{"formula": "orthorhombic Mo₃Tc₂Si₃", "sg": "Ibam", "case": "spin-orbit: if heavy", "xc": "anisotropic Eliashberg theory in r2SCAN", "superconducting temperature by anisotropic Eliashberg theory in r2SCAN, with any correction for spin-orbit coupling [K]": 12.6}
{"formula": "hexagonal AlB₂", "sg": "P6/mmm", "xc": "anisotropic Eliashberg theory in r2SCAN", "superconducting temperature by anisotropic Eliashberg theory in r2SCAN, with any correction for spin-orbit coupling [K]": 4.2}